- P2ScTaTi2 (#107): DFT-r2SCAN volume of the conventional unit cell 186.4 Å³, number of formula units Z 2, volume per atom 15.53 Å³